compound & symmetry & case & theory & remark & result \\
\hline
Ba$_4$MgAg & P4/mmm, No. 123 & - & r2SCAN & - & magnetization M 0.14 μB per atom \\
TlAgSe & Pnma & electrons & HSE06 + SOC & - & peak thermoelectric power factor per relaxation time at 300 K for a thermopower magnitude of 100 μV/K or more 8.1 ×10¹⁰ W/(m K² s); peak thermoelectric power factor per relaxation time at 600 K for a thermopower magnitude of 100 μV/K or more 28 ×10¹⁰ W/(m K² s) \\
Tl$_2$Ba(CO$_3$)$_2$ & R-3m, No. 166 & - & r2SCAN & - & m$_h$ (∥ ab) 2.9 m0; effective mass of holes in the c direction 20 m0 \\
Pt$_3$Ge & I4/mcm, No. 140 & - & r2SCAN & - & volume per atom 15.3 Å³/atom \\
BaNiRhP$_2$ & I-4m2, No. 119 & - & r2SCAN & metallic, and in good metals electrons carry most of the heat & Pugh's ratio B/G 2.64; longitudinal elastic wave velocity (v$_l$) 4.41 km/s; transverse elastic wave velocity v$_t$ 2.21 km/s; mean sound velocity v$_m$ 2.48 km/s; θ$_{Debye}$ 275 K; κ$_L$,min 0.68 W/m·K \\
NbPt4 & I4/m & - & PET-OMat-S (machine-learned potential) & - & softest optical mode frequency at q = 0 (negative if unstable) 99.33 cm^-1 \\
Rb$_2$Cd$_2$PoO$_6$ & C2/m, No. 12 & - & r2SCAN & - & energy spacing of the two uppermost valence bands 0.08 eV \\
Ga$_2$NpF$_6$ & P-3m1, No. 164 & - & r²SCAN+rVV10 & - & average Ga Bader charge 0.88 e; average Np Bader charge 2.79 e; average F Bader charge -0.76 e \\
Bi7SbTe12 & Pm & - & r²SCAN+D3(BJ) & - & average first-shell bond length around the Te site 3.127 Å \\
K$_3$PbIn$_3$I$_8$ & R-3m, No. 166 & - & r²SCAN+rVV10 & - & EFG V$_{zz}$ (K) 0.42 ×10²¹ V/m²; η$_Q$(K) 0.78; magnitude of e²qQ/h at the K site 0.619 MHz; highest nuclear quadrupole resonance frequency of potassium 0.339 MHz; EFG V$_{zz}$ (Pb) -0.077 ×10²¹ V/m²; η$_Q$(Pb) 0.00 \\
Sr$_3$Fe$_2$TiO$_9$ & P-3m1, No. 164 & - & r²SCAN+U & - & ρλ along the worst axis 113 ×10⁻¹⁶ Ω m²; degree of transport spin polarisation 98 % \\
Pd$_5$Pb & C2/m, No. 12 & - & PBEsol & - & volume per atom 15.7 Å³/atom \\